Computed values

SnNbS$_2$ (tin niobium sulfide) (space group P-6m2) by r2SCAN meta-GGA → ⟨ε$_2$^inter⟩ (800–2500 nm) 11
Cc Ga2Se3(010) on Pnma La2TiO5(001) by r²SCAN+rVV10 → interfacial work of separation 1.13 J m⁻², shortest interatomic distance across the interface 1.81 Å, interfacial dipole 1.51 eV
Ge1 O5 Sc2 (space group C2/c) by HSE06 hybrid DFT → ε$_∞$ 3.52, optical index n 1.88, birefringence Δn 0.031, reflectance in the transparent region below the gap 0.093, electronic polarizability α$_e$ 10.9 Å³ per formula unit
Co-Ni compound Co$_5$Ni$_3$ (space group Cmmm) by r2SCAN meta-GGA → orbital-resolved DOS at E$_F$ for Co 3d (eV⁻¹ per Co atom) 0.88, orbital-resolved DOS at E$_F$ for Ni 3d (eV⁻¹ per Ni atom) 0.55
Fr$_2$TlTaO$_4$ (francium thallium tantalum oxide) (space group Imm2), Tl$_{Ta}^{0}$ defect, periodic cell with 32 atoms by HSE06 hybrid DFT → calculated largest gap near E$_F$ 1.640 eV, calculated ε(lowest unoccupied) − ε(highest occupied) 1.034 eV, total spin moment per cell 2 μB, largest local magnetic moment (spin contribution) 0.532 μB
Dy2Au2Sn (space group P42/mnm) by r2SCAN meta-GGA → C11 135 GPa, C12 80.6 GPa, C13 64.9 GPa, C33 109 GPa, C44 47.8 GPa, C66 44.5 GPa
B1 Na3 O3 (space group P2$_1$/c) by r2SCAN meta-GGA → mass per unit volume 2.54 g cm⁻³, energy relative to competing phases -73 meV per atom, cohesive energy 4.70 eV atom⁻¹
Rb$_2$BeF$_4$ (rubidium beryllium fluoride) (space group Pnma) by r2SCAN meta-GGA → heat of formation -3.3 eV atom⁻¹
Tb-Zn-Ga compound TbZn$_2$Ga$_2$ (space group I4/mmm) by r2SCAN meta-GGA → mean formation energy of a set of vacancies 1.27 eV
Co$_4$Si$_5$ (cobalt silicide) (space group I4/mmm) by SevenNet-0 (machine-learned potential) → average volume per atom 11 A^3/atom
Rh-Ir-Cu compound Rh$_5$Ir$_6$Cu (space group Immm) by r2SCAN meta-GGA → interband ε$_2$ at 0.5 eV 307, interband ε$_2$ at 0.75 eV 191, interband ε$_2$ at 1 eV 102, interband ε$_2$ at 1.25 eV 66, interband ε$_2$ at 1.5 eV 50, interband ε$_2$ at 2 eV 34
BaNiSi$_3$ (barium nickel silicide) (space group Cmcm) by r2SCAN meta-GGA → Ba 5p PDOS per atom integrated over occupied states 5.9, Ba 5p-band center vs. E$_F$ (occupied states) -13.06 eV, Ni 3d PDOS per atom integrated over occupied states 8.9, Ni 3d-band center vs. E$_F$ (occupied states) -2.32 eV, Si 3p PDOS per atom integrated over occupied states 3.0, Si 3p-band center vs. E$_F$ (occupied states) -3.50 eV
TiAg4Al (space group Cmmm) by r²SCAN+SOC → electronic density of states near the Fermi level (within about 0.2 eV) 0.381 states/eV per atom
Ag-Au-In compound Ag$_6$Au$_3$In$_2$ (space group C2/m) by r2SCAN meta-GGA → average volume per atom 18 A^3/atom
zinc-blende CdS (space group F-43m), interstitial Cr, in the growth that favours it most by r²SCAN with HSE06 band edges (remark: further charges may be stable) → defect formation energy at the valence band maximum (q = +4) -0.80 eV, defect formation energy at the valence band maximum (q = +3) -1.36 eV, defect formation energy at the valence band maximum (q = +2) -1.11 eV, defect formation energy at the valence band maximum (q = +1) -0.06 eV
TaTiSi$_4$ (tantalum titanium silicide) (space group C2/m) by PET-OMAD-S (machine-learned potential) → heat of formation -0.5 eV atom⁻¹
Ca(OH)$_2$-II by r2SCAN meta-GGA → E$_{hull}$ 20 meV per atom, cohesive energy 4.48 eV atom⁻¹, mass per unit volume 2.59 g cm⁻³ [experiment: Ca(OH)2 (P-3m1): cohesive energy 2097.9 kJ/mol (298 K, enthalpy of atomisation at 298.15 K), density 2.24 g/cm³ (293 K)]
AgScSe2 (space group P-421m) by r2SCAN meta-GGA → heat of formation -1.2 eV atom⁻¹
C2 La1 N1 Y2 (space group P-3m1) by HSE06 hybrid DFT → lowest zone-centre optic mode frequency (negative when imaginary) 100.2 cm^-1
C$_{10}$H$_{11}$NTe (space group P-1), pressure: 1 GPa by r²SCAN+D4+SOC → m$_h$* (harmonic average over directions) 2.544 m0
B1 Li3 S3 (space group Pnma), Ce$_{Li}$ defect, Wyckoff position 8d at (0.17, 0.51, 0.6), chemical potential limit that minimizes the defect formation energy by r²SCAN with HSE06 band edges → defect formation energy at the valence band maximum (q = +3) -1.34 eV, defect formation energy at the valence band maximum (q = +2) -1.49 eV, defect formation energy at the valence band maximum (q = +1) 0.80 eV, defect formation energy at the valence band maximum (q = 0) 3.74 eV, defect formation energy at the valence band maximum (q = -1) 7.47 eV, defect formation energy at the valence band maximum (q = -2) 11.78 eV
HfO2 (space group Pbcn) by r2SCAN meta-GGA → frequency of the strongest IR mode 442 cm^-1, maximum IR mode intensity 709 km/mol, combined IR intensity of all vibrational modes 3555 km/mol, max. polar LO freq. 753 cm^-1
Cl1 P1 Se1 (space group P3m1) by rVV10 → calculated energy band gap 0.7 eV
NiCoO$_3$ (nickel cobalt oxide) (space group R3) by HSE06 hybrid DFT → maximum local moment m$_{max}$ 1.64 μB, net magnetization 0.27 T, energy by which FM order is favored over the best competing order 4 meV per magnetic atom
Y$_3$Ga$_2$Si$_2$ (yttrium gallium silicide) (space group C2/m) by r2SCAN meta-GGA → average Bader charge of Y 1.57 e, average Bader charge of Ga -0.95 e, average Bader charge of Si -1.40 e
Ti6Mn5Co (space group Immm) by r2SCAN meta-GGA (remark: metallic, and in good metals electrons carry most of the heat) → B/G 1.44, longitudinal wave speed c$_L$ 5.35 km s⁻¹, transverse sound velocity 3.21 km s⁻¹, mean sound velocity v$_m$ 3.55 km s⁻¹, Debye temperature θ$_D$ 445 K, minimum phonon thermal conductivity 1.2 W/m-K
YSb on β-Ga$_2$O$_3$ (001) by r2SCAN meta-GGA → interfacial energy γ -2.37 J m⁻²
H2 O5 V2 (space group C2/m) by r²SCAN+U+rVV10 → nearest-neighbour O–H distance 1.00 Å, nearest-neighbour V–O distance 1.78 Å
RbYIn$_2$I$_6$ (rubidium yttrium indium iodide) (space group R3) by DFT-LDA → calculated energy band gap 2.4 eV
cubic perovskite TlMnF$_3$ by r²SCAN+U → energy separation to the next valence band of the same spin 0.00 eV
RbCaCl$_3$ (rubidium calcium chloride) (space group P4/mbm), (100) facet, film 11.1 angstroms in thickness by HSE06 hybrid DFT → surface electron affinity 1.9 eV
K$_2$LiTaSe$_4$ (potassium lithium tantalum selenide) (space group Fddd) by r²SCAN+rVV10 → principal component of the electric field gradient at the potassium site 0.74 ×10²¹ V/m², η of the EFG at K 0.61, magnitude of the K quadrupole coupling constant 1.08 MHz, highest zero-field quadrupole resonance frequency of the K nuclei 0.572 MHz, principal component of the electric field gradient at the lithium site -0.046 ×10²¹ V/m², η of the EFG at Li 0.43